TaNbC2 (space group P-6) / HSE / density of states within about 0.4 eV of the Fermi level 0.339 states/eV per atom
InYN (space group No. 156), superlattice period 2 + 2 / mTASK / density of states within about 0.4 eV of the Fermi level 0.348 states/eV per atom
CuF3 (space group Im-3) / r²SCAN+D3(BJ) / density of states within about 0.4 eV of the Fermi level 0.364 states/eV per atom
W<sub>2</sub>TaC<sub>2</sub> (space group No. 12) / r²SCAN / density of states within about 0.4 eV of the Fermi level 0.380 states/eV per atom / highest zone-centre vibration of the computed cell 691.1 cm⁻¹
Rh<sub>2</sub>IrW (space group No. 38), Mo<sub>W</sub> (site 2 of 2), 1 of 8 replaced / r²SCAN / density of states within about 0.4 eV of the Fermi level 0.661 states/eV per atom
Ta<sub>2</sub>Si (space group No. 140), Cd<sub>Ta</sub>, 1 of 16 replaced / HSE / density of states within about 0.4 eV of the Fermi level 0.416 states/eV per atom
CuMg<sub>3</sub>Sr (space group No. 11) / BLYP / density of states within about 0.4 eV of the Fermi level 0.537 states/eV per atom
Al<sub>3</sub>Zn<sub>6</sub>Sr<sub>3</sub>SiGe<sub>2</sub> (space group No. 5) / r²SCAN-L / density of states within about 0.4 eV of the Fermi level 0.231 states/eV per atom